Calculated properties

CaPd5Ga2 (space group Immm) was studied in r2SCAN, where its partial DOS of Ca 3d states at E<sub>F</sub> per eV and Ca atom equals 0.17, its partial DOS of Pd 4d states at E<sub>F</sub> per eV and Pd atom equals 0.15, its partial DOS of Ga 4s states at E<sub>F</sub> per eV and Ga atom equals 0.075 and its partial DOS of Ga 4p states at E<sub>F</sub> per eV and Ga atom equals 0.31.
Within r2SCAN, tetragonal LaRh<sub>2</sub>GeSb (space group P4/nmm, #129) is found to have a partial DOS of Sb 5p states at E<sub>F</sub> per eV and Sb atom of 0.38.